## La6CoAu2 in P21/c
DFT (r2SCAN) results
calculated energy gap including spin-orbit interaction: 0.00 eV

## AlxGa1−xP (x = 0.631) in F-43m, No. 216, random solid solution
hybrid DFT (HSE06) results
calculated energy gap including spin-orbit interaction: 2.25 eV
calculated minimum direct band gap over the sampled k-points: 3.51 eV
calculated bandgap bowing coefficient b: 0.07 eV

## Ge2 Ir1 La1 Mn1 in I-4m2, No. 119
DFT (r2SCAN) results
calculated energy gap including spin-orbit interaction: 0.00 eV

## Mn2 Nb1 Ta1 in P4/mmm, No. 123
DFT (r2SCAN) results
calculated energy gap including spin-orbit interaction: 0.00 eV

## Mg4 Pd5 Sn6 in R3m, No. 160
DFT (r2SCAN) results
calculated energy gap including spin-orbit interaction: 0.00 eV

## Au5 Sb1 in Cmmm, No. 65
hybrid DFT (HSE06) results
calculated energy gap including spin-orbit interaction: 0.00 eV

## Cr3 N1 Sn1 in P-4m2, No. 115
DFT (r2SCAN) results
calculated energy gap including spin-orbit interaction: 0.00 eV

## Mn2 Ni1 Pt8 in C2/m, No. 12
DFT (r2SCAN) results
calculated energy gap including spin-orbit interaction: 0.00 eV

## Ba1 Bi1 Sb1 Zn1 in I4/mmm, No. 139
r2SCAN+rVV10 results
calculated energy gap including spin-orbit interaction: 0.00 eV

## Ba2Rh4SnSb3 in P-4m2
DFT (r2SCAN) results
calculated energy gap including spin-orbit interaction: 0.00 eV

## Ge1 La1 Ni2 Sb1 in P4/nmm, No. 129
hybrid DFT (HSE06) results
calculated energy gap including spin-orbit interaction: 0.00 eV

## Ir1 Pt1 W2 in Pmmm, No. 47
DFT (r2SCAN) results
calculated energy gap including spin-orbit interaction: 0.00 eV